titanium trialuminide in Pm-3m, #221, under an applied pressure of 12 GPa / HISS / N(E) within ~0.2 eV of E_F 0.426 states/eV per atom / mean Fermi velocity ⟨v_F⟩ 6.312 10⁵ m/s
PdNiGe2 in P21/m / BLYP / N(E) within ~0.2 eV of E_F 0.342 states/eV per atom
TiZrGeSi₃ in C2, #5, (100) face, 4.3 Å thick film / DFT-LDA (remark: doubtful) / N(E) within ~0.2 eV of E_F 0.485 states/eV per atom
Y2W in I4/mmm / DFT (PBEsol) / N(E) within ~0.2 eV of E_F 1.447 states/eV per atom / mean Fermi velocity ⟨v_F⟩ 3.391 10⁵ m/s
vanadium tungsten titanium silicide VWTi₂Si₄ in Pmm2, #25 / optB88-vdW / N(E) within ~0.2 eV of E_F 0.570 states/eV per atom
Pd5SbGe in P4/mmm / SCAN / N(E) within ~0.2 eV of E_F 0.355 states/eV per atom
titanium cobalt germanide TiCoGe in P-62m, #189, under an applied pressure of 10 GPa / DFT (PBEsol) / N(E) within ~0.2 eV of E_F 0.782 states/eV per atom / maximum local spin moment 0.000 μB
titanium molybdenum niobium carbide Ti₂MoNbC₄ in P4mm, #99 / HSE06 hybrid DFT / N(E) within ~0.2 eV of E_F 0.258 states/eV per atom
Ir7Ni3 in C2/m, +1.5% biaxial strain in the (001) plane / r2SCAN meta-GGA / N(E) within ~0.2 eV of E_F 1.042 states/eV per atom / electron spin polarization in an energy window around E_F -10.12 % / maximum local spin moment 0.786 μB
Ru₆Ge₂Si in P-6, #174, in the unit cell of Pd₆Ge₂Si / HSE06 hybrid DFT / N(E) within ~0.2 eV of E_F 0.548 states/eV per atom
strontium copper silicide SrCuSi in I4₁md, #109 / HSE06 hybrid DFT / N(E) within ~0.2 eV of E_F 0.390 states/eV per atom
nickel tin telluride Ni₂SnTe₂, 2D slab, bilayer, 180° twist, Te on top of Sn / rev-vdW-DF2 / N(E) within ~0.2 eV of E_F 0.633 states/eV per atom